LiF (Fm-3m, Z = 4) | measured | unit-cell volume 65.26 Å³